Calculations on GdSnI8O23Cl in P1 with rev-vdW-DF2 (remark: the magnetic order is undecided) yield a total spin moment of 7.00 μB per formula unit.

With r²SCAN+rVV10, we obtain for copper aluminum ditelluride (CuAlTe2) in #160 a total spin moment of 0.00 μB per formula unit.

With r²SCAN+U, we obtain for Mn2Li2O3 in #166 a total spin moment of 0.00 μB per formula unit.

With HSEsol, we obtain for SrAgCrTe3 in P21/m (remark: other calculations of this phase find no net moment) a total spin moment of 3.0 μB per formula unit.

Calculations on Nb3O in #167 with DFT-r2SCAN yield a total spin moment of 0.00 μB per formula unit.

With PBEsol+SOC, we obtain for RbNdO2 in R-3m (remark: other calculations of this phase find no net moment) a total spin moment of 2.96 μB per formula unit.

Calculations on In2TeSe4 in #87 with r²SCAN+rVV10 yield a total spin moment of 0.00 μB per formula unit.

Calculations on IrFeBiO6 in #163 with DFT-r2SCAN yield a total spin moment of 1.00 μB per formula unit.

Calculations on CdI2-type vanadium ditelluride with DFT-r2SCAN (remark: other calculations of this phase find no net moment) yield a total spin moment of 1.35 μB per formula unit.

Calculations on PtCo2SrO6 in #12 with DFT-r2SCAN yield a total spin moment of 0.00 μB per formula unit.

Calculations on BaCaVO(PO4)2 in P21/c with r²SCAN+U (remark: the magnetic order is undecided) yield a total spin moment of 1.00 μB per formula unit.

With DFT-HSE06, we obtain for barium metaniobate (BaNb2O6) in #147 a total spin moment of 0.00 μB per formula unit.

With r²SCAN+U, we obtain for Cu3NiO6 in #15 a total spin moment of 0.00 μB per formula unit.

With DFT-r2SCAN, we obtain for LaGdO3 in Pnma (remark: the magnetic order is undecided) a total spin moment of 0.00 μB per formula unit.

With optB88-vdW, we obtain for NiPt6FeMn in #42 (remark: another spin order may be lower) a total spin moment of 8.82 μB per formula unit.

Calculations on NiFeLa2Si2 in #115 with DFT-r2SCAN yield a total spin moment of 0.00 μB per formula unit.